Ti3TaSn2C2 [P3m1, #156]
functional: DFT (r2SCAN)
energy of formation: -0.71 eV/atom

CaMgAg3AuIn2 [R3m], R3m order with 50% unlike pairs
functional: DFT (LDA)
calculated band gap: 0.00 eV

Cr2As [P4/nmm, #129]
functional: DFT (r2SCAN)
elastic constant (C11): 133 GPa
elastic constant (C12): 50.7 GPa
elastic constant (C13): 51.3 GPa
elastic constant (C33): 185 GPa
elastic constant (C44): 44.2 GPa
elastic constant (C66): 49.3 GPa

Gd4Zr3O12 [P-1, #2]
functional: DFT (PBEsol)
static permittivity: 20.7

Fe7Co [Im-3m, #229]
functional: DFT (PBEsol)
current weighted mean free path at 300 K: 12 nm
currents spin polarisation towards the majority: 27 %

Mo3Al2C [P4132], Al 2p3/2 core level
functional: hybrid DFT (HSE06)
binding energy from the Fermi level: 72.63 eV

Co3Cu2 [R-3m, #166], (10-11) face, 8.5 Å thick layer
functional: optB88-vdW
density of states within about 0.2 eV of the Fermi level: 0.922 states/eV per atom
spin polarisation near the Fermi level: -65.40 %
largest spin moment on one atom: 1.838 μB

Ge7Si25 [P1, #1]
functional: DFT (r2SCAN)
elastic constant (C24): 0.0 GPa
elastic constant (C25): -0.1 GPa
elastic constant (C26): 0.0 GPa
elastic constant (C34): 0.0 GPa
elastic constant (C35): -0.1 GPa
elastic constant (C36): 0.1 GPa